| Formula | Case | Method | Magnetic ions' share of the states at the poorer edge of the gap by DMFT, taken as 0 if there is no gap or a wide band sets it [%] | Electronic heat capacity coefficient by DMFT [mJ/(mol K²)] |
|---|---|---|---|---|
| trüstedtite (trinickel tetraselenide) (Ni3Se4) | double counting: fixed, kelvin: 600 | PBEsol+DMFT at 600 K with a fixed double counting | 0.0 | 15.4 |